Computed values

| formula | space group | functional | self-trapped hole (STH) binding energy [eV] | self-trapped hole level depth [eV] |
|---|---|---|---|---|
| LiBO2 | I-42d | r2SCAN | 0.90 | 2.57 |